{"formula": "orthorhombic Mn2Fe4Al3Sn3", "sg": "Imm2, orthorhombic", "xc": "r2SCAN", "unit cell volume (24 atoms) [Å³]": 406.1}
{"formula": "rhombohedral BaZrO3", "sg": "R-3, rhombohedral", "xc": "rigid-ion Morse (force field)", "unit cell volume (hexagonal axes, 30 atoms) [Å³]": 505.8, "volume per atom [Å³]": 16.86}
{"formula": "monoclinic BaGaSiH", "sg": "Cm, monoclinic", "xc": "LDA", "unit cell volume (Z = 2) [Å³]": 155.1}
{"formula": "trigonal TaTi2Co9", "sg": "P-3m1, trigonal", "xc": "MACE-MPA-0 (machine-learned potential)", "unit cell volume [Å³]": 142.4, "number of atoms in the cell": 12}
{"formula": "monoclinic Pt8AgAu", "sg": "P2/m, monoclinic", "xc": "PBEsol", "unit cell volume [Å³]": 153.3, "number of atoms in the cell": 10}
{"formula": "cubic IrAsSe", "sg": "P213, cubic", "xc": "r2SCAN", "unit cell volume (12 atoms) [Å³]": 212.9}
{"formula": "Co3Ni3Sb2", "sg": "P4mm", "xc": "SevenNet-l3i5 (machine-learned potential)", "unit cell volume (8 atoms) [Å³]": 102.4}
{"formula": "rhombohedral Y2Os5B2", "sg": "R-3m, rhombohedral", "xc": "PBE", "unit cell volume (hexagonal axes, Z = 6) [Å³]": 816.5}
{"formula": "In3GaTe2S2", "sg": "F222", "xc": "PBEsol", "remark": "doubtful: the k-mesh, or the interpolation on it, may be too coarse", "unit cell volume [Å³]": 860.8, "number of formula units Z": 4, "volume per atom [Å³]": 26.90}
{"formula": "beta-Nb2C", "sg": "P-31m", "xc": "HSE06", "unit cell volume [Å³]": 124.3, "number of formula units Z": 3, "volume per atom [Å³]": 13.81}
{"formula": "tetragonal HfTiMn2", "sg": "P4/mmm, tetragonal", "xc": "r2SCAN", "unit cell volume [Å³]": 65.40, "number of formula units Z": 1}
{"formula": "monoclinic In5Sn6", "sg": "C2/m, monoclinic", "xc": "PBEsol", "unit cell volume (Z = 2) [Å³]": 592.7, "volume per atom [Å³]": 26.94}
{"formula": "YTiNi", "sg": "P4/nmm", "xc": "PBEsol", "unit cell volume [Å³]": 112.8, "number of formula units Z": 2}
{"formula": "CoPd2NiSi4", "sg": "Pm", "xc": "MACE-MPA-0 (machine-learned potential)", "unit cell volume [Å³]": 213.1, "number of atoms in the cell": 16}
{"formula": "BiScO3", "sg": "C2/c", "xc": "HSE06", "unit cell volume (Z = 8) [Å³]": 552.4}
{"formula": "rhombohedral Ba4Zn2In", "sg": "R-3m, rhombohedral", "xc": "PBEsol", "unit cell volume (hexagonal axes, 21 atoms) [Å³]": 792.3, "volume per atom [Å³]": 37.73}